Computed values

2H-tungsten diselenide, Sc_W center by DD-RSH-CAM (remark: further charges may be stable) -> no-phonon line energy for electron trapping by the defect in charge state 0 1.04 eV, d_FC (electron capture, initial charge state 0) 0.02 eV, free-to-bound emission peak (radiative electron capture, initial q = 0) 1.02 eV, PL band width W(300 K) for electron capture by the 0 state 0.08 eV
hexagonal boron nitride, Sr_B center by HSE06 -> no-phonon line energy for electron trapping by the defect in charge state 0 3.11 eV, PL band width W(300 K) for electron capture by the 0 state 0.67 eV
rhombohedral Bi2Te3 in R-3m, Te on Bi's site by r2SCAN+rVV10 with HSE06 band edges -> no-phonon line energy for electron trapping by the defect in charge state 0 0.49 eV, d_FC (electron capture, initial charge state 0) 0.40 eV, average phonon energy for electron capture in charge state 0 6 meV, lower bound on the electron–phonon coupling strength (Huang–Rhys S) for electron capture at defect charge 0 61.3, classical electron capture barrier for charge state 0 0.01 eV
strontium magnesium platinum oxide Sr3MgPtO6 in R-3c, Mg_Pt center by r2SCAN with HSE06 band edges (remark: further charges may be stable) -> no-phonon line energy for electron trapping by the defect in charge state -1 3.36 eV, d_FC (electron capture, initial charge state -1) 1.15 eV, average phonon energy for electron capture in charge state -1 54 meV, lower bound on the electron–phonon coupling strength (Huang–Rhys S) for electron capture at defect charge -1 21.3, classical electron capture barrier for charge state -1 1.07 eV, free-to-bound emission peak (radiative electron capture, initial q = -1) 2.22 eV
PrInO3 in Pnma, interstitial In by r2SCAN with HSE06 band edges (remark: further charges may be stable) -> ZPL (h⁺ capture at q = +1) 2.81 eV, lattice relaxation energy for hole capture by the +1 charge state 1.07 eV, mean phonon energy of the q → q + 1 hole-capture transition with q = +1 46 meV, classical barrier for nonradiative hole capture in charge state +1 0.70 eV, free-to-bound emission peak (radiative hole capture, initial q = +1) 1.73 eV, luminescence band width at room temperature for capture of a hole by the defect with charge +1 0.62 eV
YAlTeO6 in P-31c, V_Y center by r2SCAN with HSE06 band edges -> no-phonon line energy for electron trapping by the defect in charge state -2 3.20 eV, d_FC (electron capture, initial charge state -2) 1.36 eV, average phonon energy for electron capture in charge state -2 69 meV, lower bound on the electron–phonon coupling strength (Huang–Rhys S) for electron capture at defect charge -2 19.6, classical electron capture barrier for charge state -2 0.63 eV, free-to-bound emission peak (radiative electron capture, initial q = -2) 1.85 eV
PdGeSeS2 in C2/m, Ge_Pd center by r2SCAN+rVV10 with HSE06 band edges (remark: further charges may be stable) -> no-phonon line energy for electron trapping by the defect in charge state +1 1.38 eV, d_FC (electron capture, initial charge state +1) 0.14 eV, average phonon energy for electron capture in charge state +1 26 meV, lower bound on the electron–phonon coupling strength (Huang–Rhys S) for electron capture at defect charge +1 5.6, classical electron capture barrier for charge state +1 2.65 eV, free-to-bound emission peak (radiative electron capture, initial q = +1) 1.24 eV
K3VO3S in P21/m, Mo_V center by r2SCAN with HSE06 band edges (remark: further charges may be stable) -> ZPL (h⁺ capture at q = 0) 2.94 eV, lattice relaxation energy for hole capture by the 0 charge state 1.00 eV, mean phonon energy of the q → q + 1 hole-capture transition with q = 0 69 meV, lower-bound estimate of the Huang–Rhys parameter S for hole trapping in charge state 0 14.4, classical barrier for nonradiative hole capture in charge state 0 0.93 eV, free-to-bound emission peak (radiative hole capture, initial q = 0) 1.94 eV
orthorhombic calcium bismuth tantalate, V_Ca center by r2SCAN with HSE06 band edges -> no-phonon line energy for electron trapping by the defect in charge state -1 3.40 eV, d_FC (electron capture, initial charge state -1) 1.28 eV, average phonon energy for electron capture in charge state -1 53 meV, lower bound on the electron–phonon coupling strength (Huang–Rhys S) for electron capture at defect charge -1 24.0, classical electron capture barrier for charge state -1 0.88 eV, free-to-bound emission peak (radiative electron capture, initial q = -1) 2.12 eV
Rb2CuTaSe4 in Fddd, Cu on Ta's site by r2SCAN+rVV10 with HSE06 band edges -> ZPL (h⁺ capture at q = -2) 2.12 eV, lattice relaxation energy for hole capture by the -2 charge state 0.29 eV, mean phonon energy of the q → q + 1 hole-capture transition with q = -2 16 meV, lower-bound estimate of the Huang–Rhys parameter S for hole trapping in charge state -2 18.1
wurtzite aluminum nitride, Co_Al center by r2SCAN with HSE06 band edges -> no-phonon line energy for electron trapping by the defect in charge state 0 3.09 eV, d_FC (electron capture, initial charge state 0) 0.60 eV, average phonon energy for electron capture in charge state 0 88 meV, lower bound on the electron–phonon coupling strength (Huang–Rhys S) for electron capture at defect charge 0 6.7, classical electron capture barrier for charge state 0 2.62 eV, free-to-bound emission peak (radiative electron capture, initial q = 0) 2.50 eV
ordered BaSe0.25S0.75 in Cmmm, S_i center by r2SCAN+rVV10 with HSE06 band edges -> no-phonon line energy for electron trapping by the defect in charge state +1 2.23 eV, d_FC (electron capture, initial charge state +1) 0.58 eV, free-to-bound emission peak (radiative electron capture, initial q = +1) 1.65 eV, PL band width W(300 K) for electron capture by the +1 state 0.42 eV
luzonite-type In0.25Ga0.75N, N_Ga center by r2SCAN with HSE06 band edges -> no-phonon line energy for electron trapping by the defect in charge state +2 1.14 eV, d_FC (electron capture, initial charge state +2) 0.39 eV, average phonon energy for electron capture in charge state +2 59 meV, lower bound on the electron–phonon coupling strength (Huang–Rhys S) for electron capture at defect charge +2 6.6, classical electron capture barrier for charge state +2 0.36 eV, free-to-bound emission peak (radiative electron capture, initial q = +2) 0.75 eV
silver molybdenum oxide Ag6Mo10O33 in P-1, Cl_O center, Wyckoff 2i, at 0.04 0.62 0.63 in direct coordinates by r2SCAN with HSE06 band edges -> ZPL (h⁺ capture at q = 0) 1.62 eV, lattice relaxation energy for hole capture by the 0 charge state 0.67 eV, mean phonon energy of the q → q + 1 hole-capture transition with q = 0 66 meV, classical barrier for nonradiative hole capture in charge state 0 0.34 eV, free-to-bound emission peak (radiative hole capture, initial q = 0) 0.96 eV, luminescence band width at room temperature for capture of a hole by the defect with charge 0 0.53 eV
AuAsS in Pca21, F_S center by r2SCAN+rVV10 with HSE06 band edges -> no-phonon line energy for electron trapping by the defect in charge state 0 0.51 eV, d_FC (electron capture, initial charge state 0) 0.20 eV, average phonon energy for electron capture in charge state 0 14 meV, classical electron capture barrier for charge state 0 0.12 eV, free-to-bound emission peak (radiative electron capture, initial q = 0) 0.31 eV, PL band width W(300 K) for electron capture by the 0 state 0.24 eV
Ba2MgC6O6N6 in R-3, N on O's site by r2SCAN with HSE06 band edges -> no-phonon line energy for electron trapping by the defect in charge state 0 2.88 eV, d_FC (electron capture, initial charge state 0) 1.02 eV, average phonon energy for electron capture in charge state 0 108 meV, classical electron capture barrier for charge state 0 0.84 eV, free-to-bound emission peak (radiative electron capture, initial q = 0) 1.85 eV, PL band width W(300 K) for electron capture by the 0 state 0.79 eV
CdZn4Se5 in R3m, Cr on Zn's site, site 3a at 0 0 0.8 by r2SCAN with HSE06 band edges (remark: further charges may be stable) -> no-phonon line energy for electron trapping by the defect in charge state +1 1.37 eV, d_FC (electron capture, initial charge state +1) 0.29 eV, average phonon energy for electron capture in charge state +1 23 meV, lower bound on the electron–phonon coupling strength (Huang–Rhys S) for electron capture at defect charge +1 12.5, classical electron capture barrier for charge state +1 1.02 eV, free-to-bound emission peak (radiative electron capture, initial q = +1) 1.08 eV
scheelite-type scandium vanadate, Mo_V center by r2SCAN with HSE06 band edges -> ZPL (h⁺ capture at q = 0) 3.15 eV
Al5As3S3 in Pmm2, O_As center, crystallographic site 1c, frac. coords. [0.5, 0, 0.26] by r2SCAN with HSE06 band edges (remark: further charges may be stable) -> ZPL (h⁺ capture at q = -1) 1.40 eV, lattice relaxation energy for hole capture by the -1 charge state 0.88 eV, mean phonon energy of the q → q + 1 hole-capture transition with q = -1 30 meV, lower-bound estimate of the Huang–Rhys parameter S for hole trapping in charge state -1 29.8, classical barrier for nonradiative hole capture in charge state -1 0.07 eV
Si2(CN2)N2 in Aea2, O_N center, Wyckoff site 8b, x = 0.03, y = 0.09, z = 0.06 by DD-RSH-CAM -> ZPL (h⁺ capture at q = 0) 3.78 eV, lattice relaxation energy for hole capture by the 0 charge state 2.73 eV, mean phonon energy of the q → q + 1 hole-capture transition with q = 0 105 meV, lower-bound estimate of the Huang–Rhys parameter S for hole trapping in charge state 0 26.0, classical barrier for nonradiative hole capture in charge state 0 0.10 eV
SrZr6O2F22 in P63mc, O vacancy, site 2b at 1/3 2/3 0.35 by r2SCAN with HSE06 band edges (remark: further charges may be stable; The perfect crystal gains by a distortion that a defect or a carrier set off in another calculation, so it is probably unstable at 0 K, and these numbers are for the undistorted form) -> ZPL (h⁺ capture at q = 0) 5.43 eV, lattice relaxation energy for hole capture by the 0 charge state 1.59 eV, mean phonon energy of the q → q + 1 hole-capture transition with q = 0 50 meV, lower-bound estimate of the Huang–Rhys parameter S for hole trapping in charge state 0 32.0, classical barrier for nonradiative hole capture in charge state 0 2.31 eV, free-to-bound emission peak (radiative hole capture, initial q = 0) 3.83 eV
Na2Ba2UO2S4 in P-1, V_S center, Wyckoff 2i, at 0.32 0.66 0.82 in direct coordinates by r2SCAN with HSE06 band edges (remark: further charges may be stable) -> no-phonon line energy for electron trapping by the defect in charge state +2 1.63 eV, d_FC (electron capture, initial charge state +2) 0.51 eV, average phonon energy for electron capture in charge state +2 38 meV, lower bound on the electron–phonon coupling strength (Huang–Rhys S) for electron capture at defect charge +2 13.5, classical electron capture barrier for charge state +2 0.61 eV, free-to-bound emission peak (radiative electron capture, initial q = +2) 1.12 eV
SrSnO3 in Imma, interstitial O by HSE06 (remark: The perfect crystal gains by a distortion that a defect or a carrier set off in another calculation, so it is probably unstable at 0 K, and these numbers are for the undistorted form) -> no-phonon line energy for electron trapping by the defect in charge state +1 2.55 eV, d_FC (electron capture, initial charge state +1) 1.42 eV, average phonon energy for electron capture in charge state +1 108 meV, classical electron capture barrier for charge state +1 0.22 eV, free-to-bound emission peak (radiative electron capture, initial q = +1) 1.12 eV, PL band width W(300 K) for electron capture by the +1 state 0.94 eV
ScIn(BO3)2 in R-3, vanadium-on-Sc substitution by r2SCAN with HSE06 band edges (remark: further charges may be stable) -> no-phonon line energy for electron trapping by the defect in charge state +1 3.79 eV